DFT results

## NbMo2Se4Te2 (space group P-6m2), +0.8% uniaxial strain along [11-20]
HSE06+D3(BJ) results
largest spin moment on one atom: 0.333 μB

## monoclinic LiEuSiO$_4$ (space group P2$_1$/c)
DFT (r2SCAN) results
other spins edge below the valence band top: 0.49 eV
other spins edge above the conduction band bottom: 3.90 eV